{"compound": "triclinic Sr10CoFe4Mo5O30", "space_group": "P1, no. 1", "method": "r2SCAN+U", "m_e* [mₑ]": 3.10}
{"compound": "trigonal Ti10CSb6", "space_group": "P-31m, no. 162", "method": "DFT (r2SCAN)", "ρλ product along the least favorable axis [×10⁻¹⁶ Ω m²]": 36.6}
{"compound": "orthorhombic ordered W0.25Mo0.75", "space_group": "Cmmm, no. 65", "method": "DFT (r2SCAN)", "minimum Mo–Mo interatomic distance [Å]": 2.73, "minimum W–W interatomic distance [Å]": 2.73}
{"compound": "Ti2Ni9Ga", "space_group": "P4/mmm", "method": "DFT (r2SCAN)", "ε_1 at 633 nm": -8.7, "imaginary part of the dielectric function at 633 nm": 38}
{"compound": "orthorhombic Y2CoCuGe4", "space_group": "Amm2, no. 38", "method": "DFT (r2SCAN)", "modulus of elasticity in shear [GPa]": 42.7, "Young modulus [GPa]": 113, "Poisson's ratio (μ)": 0.32, "crystallographic density D_x [g/cm³]": 6.85, "bulk modulus −V(∂P/∂V) [GPa]": 104, "universal elastic anisotropy (A_U)": 0.29}
{"compound": "cubic lanthanum aluminate", "system": "conduction electrons", "method": "HSE06+SOC", "peak thermoelectric power factor per relaxation time at 300 K [×10¹⁰ W/(m K² s)]": 5.6, "peak thermoelectric power factor per relaxation time at 600 K [×10¹⁰ W/(m K² s)]": 16, "peak thermoelectric power factor per relaxation time at 900 K [×10¹⁰ W/(m K² s)]": 28}
{"compound": "Ti3SiC2 (0001)/Ca2Si (001)", "method": "r2SCAN+rVV10", "shortest nearest-neighbour distance across the interface [Å]": 2.35, "interface dipole [eV]": 2.34}
{"compound": "tetragonal Cs2TlSbO4", "space_group": "I-4, no. 82", "method": "r2SCAN+rVV10", "energy offset between the first and second valence bands [eV]": 1.14}